{"compound": "Na2ZnCuF6", "space_group": "Amm2", "method": "GGA-PBEsol", "remark": "another spin order may be lower", "total spin moment [μB per formula unit]": 1.0}
{"compound": "MnRh₃Sb₄Sr₂", "space_group": "P4̄m2", "method": "r²SCAN", "net magnetic moment [μB per formula unit]": 0.00}
{"compound": "AgFeY₃", "space_group": "P2₁/m", "method": "r²SCAN", "magnetic moment [μB/formula unit]": 0.00}
{"compound": "CaSi2Se5", "space_group": "Pbam", "method": "r²SCAN", "net magnetic moment per formula unit [μB]": 0.00}